Computed values

Ba₂NiTcO₆ (R3̄m) was studied in r²SCAN+U, where its site moments (Ni) equals 1.68 μB. The (001) surface of Pt₃Si (Pnma) (8.3 Å thick layer) was studied in r2SCAN, where its work function equals 5.08 eV. MgCd3Se4 (I-42m) (carriers: holes) was studied in full matrix elements in PBEsol, on HSE06's bands, where its hole mobility from full matrix elements equals 37 cm²/(V s). Within PET-MAD-S 1.6 (machine-learned potential), Ca₃Cd₂Al (P4/mmm) is found to have a shear modulus (Hill average) of 21.29 GPa, a Young's modulus (Hill average) of 53.19 GPa, an elastic constant C11 of 49.29 GPa, an elastic constant C12 of 27.65 GPa, an elastic constant C13 of 29.07 GPa and an elastic constant C33 of 47.54 GPa. Within PET-MAD-S 1.6+D3(BJ) (machine-learned potential), a sheet of Sn2Mo2S5Se3 (Cm) (1 layer) is found to have a cleavage energy of 0.36 J/m2. Within HSE06, KNaSrCl₄ (Imma) is found to have a calculated least direct gap of 6.15 eV and a calculated band gap with spin-orbit coupling of 6.15 eV. Within r2SCAN, orthorhombic SrHfO₃ (Pnma) is found to have a rms displacement at 298 K (Sr, a) of 0.088 Å, a rms displacement at 298 K (Sr, b) of 0.084 Å, a rms displacement at 298 K (Sr, c) of 0.082 Å, a rms displacement at 298 K (Hf, a) of 0.054 Å, a rms displacement at 298 K (Hf, b) of 0.055 Å and a rms displacement at 298 K (Hf, c) of 0.054 Å. Within r²SCAN+rVV10, K₂Hf₂S₅ (C2/c) is found to have a distance to the next valence band of 0.00 eV. V₄Pd₅ (I4/mmm) was studied in r2SCAN, where its plasma frequency equals 2.00 eV, its rms Fermi velocity equals 1.86 ×10⁵ m/s, its resistivity times mean free path equals 24.9 ×10⁻¹⁶ Ω m², its lowest plasma frequency equals 1.73 eV, its highest plasma frequency equals 2.12 eV and its resistivity times mean free path along best axis equals 22.3 ×10⁻¹⁶ Ω m². Within LDA (VWN), Pu₂Pt₂Pb (P4/mbm) is found to have a density of states within about 0.2 eV of the Fermi level of 3.208 states/eV per atom, a spin polarisation near the Fermi level of 87.41 % and a largest spin moment on one atom of 4.779 μB. Within HSE06, SrGdCuTeSe₂ (Cmcm) is found to have a calculated band gap of 1.57 eV. Within r²SCAN with HSE06 band edges, substitutional indium on the germanium site (In(Ge)) in BaSi2-type BaGe₂ (growth environment most conducive to this defect, lattice site 4c (0.42, 0.25, 0.59)) is found to have a formation energy with Fermi level in mid gap of 0.66 eV.